Tl3BSe3 (P21/m) by r²SCAN+SOC (remark: The undoped crystal's own electrons and holes change the coefficient by 10 μV/K or more up to 10¹⁸ per cm³ at 900 K, and the second set's often at heavier doping and lower temperature too. Those values hang on the gap, and on giving electrons and holes the same relaxation time. r2SCAN usually makes a gap too narrow. HSE06 gives these bands a gap of 1.10 eV) → S (undoped, 600 K) -85 uV/K, S (undoped, 900 K) -95 uV/K
BiAlAsO6 (P-31c) by HSE06+SOC → S (undoped, 300 K) 4 uV/K, S (undoped, 600 K) 4 uV/K, S (undoped, 900 K) 9 uV/K
RbNdTe2 (R-3m) by HSE06 hybrid DFT → S (undoped, 900 K) -157 uV/K
InAlSb2 (P-4m2) by r²SCAN+SOC (remark: The undoped crystal's own electrons and holes change the coefficient by 10 μV/K or more up to 10¹⁸ per cm³ at 900 K, and the second set's often at heavier doping and lower temperature too. Those values hang on the gap, and on giving electrons and holes the same relaxation time. r2SCAN usually makes a gap too narrow. HSE06 gives these bands a gap of 1.02 eV) → thermoelectric power of the undoped crystal parallel to the a axis at 600 K -305 uV/K, thermoelectric power of the undoped crystal parallel to the a axis at 900 K -226 uV/K, intrinsic Scc(600 K) -364 uV/K, intrinsic Scc(900 K) -238 uV/K
SrCa4Te5 (I4/mmm) by r²SCAN+SOC → thermoelectric power of the undoped crystal parallel to the a axis at 900 K -245 uV/K
Ag2IF·H2O (P2_1) by r²SCAN+SOC → intrinsic Seebeck coefficient along the direction of highest electrical conductivity at 900 K -410 uV/K, thermoelectric power of the undoped crystal along its second-best conducting axis at 900 K -743 uV/K, intrinsic thermopower along the third most conductive direction at 900 K -797 uV/K
BaHfS3 (Pnma) by r²SCAN+SOC → S (undoped, 900 K) -659 uV/K
Bi2Sb2S3 (R-3m) by HSE06+SOC → S (undoped, 300 K) -19 uV/K, S (undoped, 600 K) -21 uV/K, S (undoped, 900 K) -36 uV/K
Sr6SbP3 (P2_1/m) by HSE06+SOC → S (undoped, 900 K) 46 uV/K
CaAuScSe3 (P2_1/m) by HSE06+SOC → intrinsic thermopower along the third most conductive direction at 300 K -123 uV/K, intrinsic thermopower along the third most conductive direction at 600 K -123 uV/K, intrinsic thermopower along the third most conductive direction at 900 K -116 uV/K
BaAu2S2 (I4_1/amd) by r²SCAN+SOC → thermoelectric power of the undoped crystal parallel to the a axis at 900 K -92 uV/K, intrinsic Scc(900 K) -1011 uV/K
Sc3RhC4 (C2/m) by r²SCAN+SOC (remark: The undoped crystal's own electrons and holes change the coefficient by 10 μV/K or more up to 10²¹ per cm³ at 300 K, up to 10²¹ at 600 K and up to 10²¹ at 900 K, and the second set's often at heavier doping and lower temperature too. Those values hang on the overlap, and on giving electrons and holes the same relaxation time. r2SCAN can close a real gap) → intrinsic Seebeck coefficient along the direction of highest electrical conductivity at 300 K 14 uV/K, intrinsic Seebeck coefficient along the direction of highest electrical conductivity at 600 K 20 uV/K, intrinsic Seebeck coefficient along the direction of highest electrical conductivity at 900 K 23 uV/K, thermoelectric power of the undoped crystal along its second-best conducting axis at 300 K 33 uV/K, thermoelectric power of the undoped crystal along its second-best conducting axis at 600 K 22 uV/K, thermoelectric power of the undoped crystal along its second-best conducting axis at 900 K 15 uV/K
HgGa4P4Se (R3m) by r²SCAN+SOC (remark: The undoped crystal's own electrons and holes change the coefficient by 10 μV/K or more up to 10¹⁸ per cm³ at 900 K, and the second set's often at heavier doping and lower temperature too. Those values hang on the gap, and on giving electrons and holes the same relaxation time. r2SCAN usually makes a gap too narrow. HSE06 gives these bands a gap of 1.53 eV) → thermoelectric power of the undoped crystal parallel to the a axis at 600 K -607 uV/K, thermoelectric power of the undoped crystal parallel to the a axis at 900 K -459 uV/K, intrinsic Scc(600 K) -1072 uV/K, intrinsic Scc(900 K) -820 uV/K
Cd5ZnO6 (C2/m) by r²SCAN+SOC (remark: The undoped crystal's own electrons and holes change the coefficient by 10 μV/K or more up to 10¹⁹ per cm³ at 300 K, up to 10²⁰ at 600 K and up to 10²⁰ at 900 K, and the second set's often at heavier doping and lower temperature too. Those values, of which some even have their sign reversed, hang on the gap, and on giving electrons and holes the same relaxation time. r2SCAN usually makes a gap too narrow. HSE06 gives these bands a gap of 1.02 eV) → S (undoped, 300 K) -179 uV/K, S (undoped, 600 K) -81 uV/K, S (undoped, 900 K) -60 uV/K
Cd2SnGeAs4 (I-4) by HSE06+SOC → thermoelectric power of the undoped crystal parallel to the a axis at 300 K -536 uV/K, thermoelectric power of the undoped crystal parallel to the a axis at 600 K -264 uV/K, thermoelectric power of the undoped crystal parallel to the a axis at 900 K -174 uV/K, intrinsic Scc(300 K) -436 uV/K, intrinsic Scc(600 K) -257 uV/K, intrinsic Scc(900 K) -171 uV/K
Ca3SiO (Pnma) by HSE06+SOC → intrinsic Scc(600 K) 46 uV/K, intrinsic Scc(900 K) 59 uV/K
NaNiIO6 (P312) by r²SCAN+SOC (remark: The holes are so heavy that they may hop rather than move in bands, which the calculation assumes) → thermoelectric power of the undoped crystal parallel to the a axis at 900 K -204 uV/K, intrinsic Scc(900 K) 52 uV/K
Ca3W2N6 (I4/mmm) by r²SCAN+SOC (remark: The undoped crystal's own electrons and holes change the coefficient by 10 μV/K or more up to 10²¹ per cm³ at 300 K, up to 10²¹ at 600 K and up to 10²¹ at 900 K, and the second set's often at heavier doping and lower temperature too. Those values hang on the overlap, and on giving electrons and holes the same relaxation time. r2SCAN can close a real gap. HSE06 gives these bands no gap) → thermoelectric power of the undoped crystal parallel to the a axis at 300 K 3 uV/K, thermoelectric power of the undoped crystal parallel to the a axis at 600 K 5 uV/K, thermoelectric power of the undoped crystal parallel to the a axis at 900 K 5 uV/K, intrinsic Scc(900 K) -43 uV/K
Y4SnTe4 (C2/m) by r²SCAN+SOC (remark: The undoped crystal's own electrons and holes change the coefficient by 10 μV/K or more up to 10²⁰ per cm³ at 300 K, up to 10²⁰ at 600 K and up to 10²⁰ at 900 K, and the second set's often at heavier doping and lower temperature too. Those values, of which some even have their sign reversed, hang on the overlap, and on giving electrons and holes the same relaxation time. r2SCAN can close a real gap. HSE06 gives these bands no gap) → intrinsic thermopower along the third most conductive direction at 300 K -44 uV/K, intrinsic thermopower along the third most conductive direction at 600 K -61 uV/K, intrinsic thermopower along the third most conductive direction at 900 K -68 uV/K
AuSb2S2 (P2_1/m) by HSE06+SOC → intrinsic thermopower along the third most conductive direction at 300 K 5 uV/K, intrinsic thermopower along the third most conductive direction at 600 K 8 uV/K, intrinsic thermopower along the third most conductive direction at 900 K 10 uV/K
Ag2ZnGeTe4 (I-4) by r²SCAN+SOC (remark: The undoped crystal's own electrons and holes change the coefficient by 10 μV/K or more up to 10¹⁹ per cm³ at 600 K and up to 10¹⁹ at 900 K, and the second set's often at heavier doping and lower temperature too. Those values, of which some even have their sign reversed, hang on the gap, and on giving electrons and holes the same relaxation time. r2SCAN usually makes a gap too narrow. HSE06 gives these bands a gap of 0.72 eV) → S (undoped, 300 K) -230 uV/K, S (undoped, 600 K) -93 uV/K, S (undoped, 900 K) -36 uV/K
As2Se2S (C2/m) by r²SCAN+SOC (remark: The undoped crystal's own electrons and holes change the coefficient by 10 μV/K or more up to 10¹⁸ per cm³ at 600 K and up to 10¹⁹ at 900 K, and the second set's often at heavier doping and lower temperature too. Those values, of which some even have their sign reversed, hang on the gap, and on giving electrons and holes the same relaxation time. r2SCAN usually makes a gap too narrow. HSE06 gives these bands a gap of 1.08 eV) → S (undoped, 600 K) -360 uV/K, S (undoped, 900 K) -270 uV/K
Rb2Pd3S4 (Fmmm) by r²SCAN+SOC (remark: The undoped crystal's own electrons and holes change the coefficient by 10 μV/K or more up to 10¹⁸ per cm³ at 900 K, and the second set's often at heavier doping and lower temperature too. Those values hang on the gap, and on giving electrons and holes the same relaxation time. r2SCAN usually makes a gap too narrow. HSE06 gives these bands a gap of 2.20 eV) → S (undoped, 900 K) -623 uV/K
zirconium triselenide (P2_1/m) by r²SCAN+SOC (remark: The undoped crystal's own electrons and holes change the coefficient by 10 μV/K or more up to 10¹⁸ per cm³ at 600 K and up to 10¹⁹ at 900 K, and the second set's often at heavier doping and lower temperature too. Those values, of which some even have their sign reversed, hang on the gap, and on giving electrons and holes the same relaxation time. r2SCAN usually makes a gap too narrow. HSE06 gives these bands a gap of 0.93 eV) → intrinsic Seebeck coefficient along the direction of highest electrical conductivity at 300 K -1058 uV/K, intrinsic Seebeck coefficient along the direction of highest electrical conductivity at 600 K -633 uV/K, intrinsic Seebeck coefficient along the direction of highest electrical conductivity at 900 K -487 uV/K, thermoelectric power of the undoped crystal along its second-best conducting axis at 300 K 1056 uV/K, thermoelectric power of the undoped crystal along its second-best conducting axis at 600 K 598 uV/K, thermoelectric power of the undoped crystal along its second-best conducting axis at 900 K 442 uV/K
rhombohedral molybdenum(IV) sulfide by HSE06+SOC → thermoelectric power of the undoped crystal parallel to the a axis at 900 K -151 uV/K, intrinsic Scc(900 K) 331 uV/K
NiP2Se6 (C2) by HSE06+SOC → intrinsic Seebeck coefficient along the direction of highest electrical conductivity at 300 K 718 uV/K, intrinsic Seebeck coefficient along the direction of highest electrical conductivity at 600 K 304 uV/K, intrinsic Seebeck coefficient along the direction of highest electrical conductivity at 900 K 159 uV/K, thermoelectric power of the undoped crystal along its second-best conducting axis at 300 K 522 uV/K, thermoelectric power of the undoped crystal along its second-best conducting axis at 600 K 248 uV/K, thermoelectric power of the undoped crystal along its second-best conducting axis at 900 K 129 uV/K
NaLi3Si6 (Pnma) by r²SCAN+SOC (remark: The undoped crystal's own electrons and holes change the coefficient by 10 μV/K or more up to 10¹⁸ per cm³ at 300 K, up to 10¹⁹ at 600 K and up to 10²⁰ at 900 K, and the second set's often at heavier doping and lower temperature too. Those values hang on the gap, and on giving electrons and holes the same relaxation time. r2SCAN usually makes a gap too narrow. HSE06 gives these bands a gap of 0.47 eV) → S (undoped, 300 K) 88 uV/K
Ba2PdO3 (Immm) by r²SCAN+SOC (remark: The undoped crystal's own electrons and holes change the coefficient by 10 μV/K or more up to 10¹⁸ per cm³ at 300 K, up to 10²⁰ at 600 K and up to 10²⁰ at 900 K, and the second set's often at heavier doping and lower temperature too. Those values, of which some even have their sign reversed, hang on the gap, and on giving electrons and holes the same relaxation time. r2SCAN usually makes a gap too narrow. HSE06 gives these bands a gap of 1.70 eV) → intrinsic Scc(300 K) -620 uV/K, intrinsic Scc(600 K) -361 uV/K, intrinsic Scc(900 K) -264 uV/K
K2Ba3Cu2Sb2S10 (C2/m) by r²SCAN+SOC (remark: The undoped crystal's own electrons and holes change the coefficient by 10 μV/K or more up to 10¹⁸ per cm³ at 900 K, and the second set's often at heavier doping and lower temperature too. Those values hang on the gap, and on giving electrons and holes the same relaxation time. r2SCAN usually makes a gap too narrow) → S (undoped, 900 K) -377 uV/K
Ag2HgGeTe4 (I-4) by HSE06+SOC → S (undoped, 300 K) -424 uV/K, S (undoped, 600 K) -205 uV/K, S (undoped, 900 K) -127 uV/K
La3BiTe3 (R-3) by r²SCAN+SOC (remark: The undoped crystal's own electrons and holes change the coefficient by 10 μV/K or more up to 10¹⁹ per cm³ at 600 K and up to 10²⁰ at 900 K, and the second set's often at heavier doping and lower temperature too. Those values, of which some even have their sign reversed, hang on the gap, and on giving electrons and holes the same relaxation time. r2SCAN usually makes a gap too narrow. HSE06 gives these bands a gap of 0.49 eV) → thermoelectric power of the undoped crystal parallel to the a axis at 300 K 100 uV/K, thermoelectric power of the undoped crystal parallel to the a axis at 600 K 54 uV/K, thermoelectric power of the undoped crystal parallel to the a axis at 900 K 18 uV/K, intrinsic Scc(300 K) -713 uV/K, intrinsic Scc(600 K) -430 uV/K, intrinsic Scc(900 K) -330 uV/K
Cd4ZnSe5 (R3m) by HSE06+SOC → thermoelectric power of the undoped crystal parallel to the a axis at 900 K -588 uV/K, intrinsic Scc(900 K) -756 uV/K